| Formula | Symmetry | Case | Functional | Remark | Result |
|---|---|---|---|---|---|
| tetragonal HfW<sub>2</sub>CrN<sub>2</sub> | P4mm | - | r²SCAN+rVV10 | - | density of states within about 0.2 eV of the Fermi level 0.344 states/eV per atom |
| VTaC2 | - | (100) film, about 13 Å thick, with Nb for the outermost V | DFT (r2SCAN) | - | density of states within about 0.2 eV of the Fermi level 0.370 states/eV per atom |
| orthorhombic In<sub>2</sub>BSbAs<sub>2</sub> | Imm2 | ε_[100] = +0.5%, uniaxial | mBEEF | - | density of states within about 0.2 eV of the Fermi level 0.092 states/eV per atom |
| CdSn2As2 | R-3m | - | r²SCAN+rVV10 | - | density of states within about 0.2 eV of the Fermi level 0.262 states/eV per atom |
| cubic Co<sub>2</sub>AlGe | Fm-3m | - | DFT-LDA | - | density of states within about 0.2 eV of the Fermi level 0.577 states/eV per atom; mean Fermi velocity 3.563 10⁵ m/s; spin polarisation near the Fermi level 7.36 %; largest spin moment on one atom 0.530 μB |
| Cu3Si2 | R-3m | - | AM05 | - | density of states within about 0.2 eV of the Fermi level 0.259 states/eV per atom |
| hexagonal LaPdSi | P-6m2 | ε_[1-100] = +1.2%, uniaxial | DFT (PBEsol) | - | density of states within about 0.2 eV of the Fermi level 0.823 states/eV per atom; mean Fermi velocity 3.514 10⁵ m/s; energy relative to the unstrained cell 0.819 meV/atom; uniaxial stress, positive in tension 0.897 GPa |
| CrRh<sub>2</sub> | - | (001)-oriented slab, roughly 11 Å in thickness, outermost Cr sites occupied by Mo | DFT (r2SCAN) | - | density of states within about 0.2 eV of the Fermi level 0.900 states/eV per atom |
| orthorhombic AuAgCu | Imm2 | - | DFT (r2SCAN) | - | density of states within about 0.2 eV of the Fermi level 0.257 states/eV per atom; mean Fermi velocity 11.59 10⁵ m/s; Drude plasma energy (mean over directions) 8.300 eV; resistivity times mean free path, ρλ (mean over directions) 8.819 10⁻¹⁶ Ω m² |
| monoclinic PtAu<sub>5</sub> | C2/m | at a pressure of 12 GPa | HSE12 | - | density of states within about 0.2 eV of the Fermi level 0.233 states/eV per atom |
| Mn3FeV2Al2 | Fmmm | - | WC | doubtful | density of states within about 0.2 eV of the Fermi level 0.694 states/eV per atom; spin polarisation near the Fermi level -84.97 %; largest spin moment on one atom 1.240 μB |
| trigonal PdNiIn<sub>2</sub>Bi | P3m1 | - | hybrid DFT (HSE06) | - | density of states within about 0.2 eV of the Fermi level 0.372 states/eV per atom |
| monoclinic Co<sub>2</sub>Pt<sub>2</sub>NiAl | C2/m | - | DFT (PBEsol) | - | density of states within about 0.2 eV of the Fermi level 1.075 states/eV per atom; spin polarisation near the Fermi level -57.28 %; shear modulus (Hill average) 89.23 GPa; Young's modulus (Hill average) 236.4 GPa; largest spin moment on one atom 1.548 μB; Poisson's ratio (Hill average) 0.325 |
| hexagonal SrPt<sub>5</sub> | P6/mmm | - | r²SCAN-L | - | density of states within about 0.2 eV of the Fermi level 0.636 states/eV per atom |
| rhombohedral Ta<sub>2</sub>W<sub>5</sub> | R-3m | - | OFR2 | - | density of states within about 0.2 eV of the Fermi level 0.374 states/eV per atom |
| Hf2NbGa | - | (110) film, about 7 Å thick, with Al for the outermost Ga | v2-sregTM | - | density of states within about 0.2 eV of the Fermi level 1.065 states/eV per atom |
| ScNiGa2 | Cmcm | (010) surface, 9.5 Å film | DFT (PBEsol) | - | density of states within about 0.2 eV of the Fermi level 0.589 states/eV per atom |
| rock-salt ZnS | Fm-3m | relaxed from R-3m | DFT (PBEsol) | - | density of states within about 0.2 eV of the Fermi level 0.245 states/eV per atom; mean Fermi velocity 3.658 10⁵ m/s; energy relative to the wurtzite structure 268.4 meV/atom |
| orthorhombic Fe<sub>4</sub>Co<sub>4</sub>PtNi | Amm2 | at a pressure of 10 GPa | DFT (r2SCAN) | - | density of states within about 0.2 eV of the Fermi level 0.691 states/eV per atom; spin polarisation near the Fermi level -67.43 %; largest spin moment on one atom 2.914 μB |
| hexagonal LaPtP | P6<sub>3</sub>/mmc | - | mBEEF | - | density of states within about 0.2 eV of the Fermi level 0.338 states/eV per atom |
| In2S2Te | R3m | -2.25% uniaxial strain along [0001] | r²SCAN+D4 | - | density of states within about 0.2 eV of the Fermi level 0.222 states/eV per atom |
| tetragonal CrCo<sub>8</sub> | I4/mmm | ε_[100] = +2.4%, uniaxial | DFT (PBEsol) | doubtful | density of states within about 0.2 eV of the Fermi level 1.251 states/eV per atom; spin polarisation near the Fermi level -57.89 %; largest spin moment on one atom 1.649 μB; energy relative to the unstrained cell 5.634 meV/atom; uniaxial stress, positive in tension 7.020 GPa |
| Au<sub>2</sub>Ag<sub>3</sub>Zn<sub>6</sub> | - | (001)-oriented slab, ≈10-Å-thick layer with the outermost Au substituted by Cu, indices in the ordered crystal's lattice basis | DFT (r2SCAN) | doubtful | density of states within about 0.2 eV of the Fermi level 0.313 states/eV per atom |
| cubic MgAu<sub>2</sub>Sn | Fm-3m | - | mBEEF | - | density of states within about 0.2 eV of the Fermi level 0.254 states/eV per atom; mean Fermi velocity 11.76 10⁵ m/s |